First-principles data

Task: estimate the r²SCAN result for WRh2Pd (space group Pmmn).
Answer: energy above hull 41 meV/atom, cohesive energy 5.92 eV/atom, states at Fermi level 0.66 per eV per atom, unenhanced Sommerfeld coefficient 6.20 mJ/(mol K²), density 14.4 g/cm³ and formation energy with spin-orbit coupling -0.176 eV/atom

Q: What does r²SCAN give for YPtCu4 (space group F-43m)?
A: The energy above hull is 38 meV/atom, the cohesive energy is 4.64 eV/atom, the states at Fermi level is 0.67 per eV per atom, the unenhanced Sommerfeld coefficient is 9.48 mJ/(mol K²), the density is 10.42 g/cm³ and the formation energy with spin-orbit coupling is -0.402 eV/atom.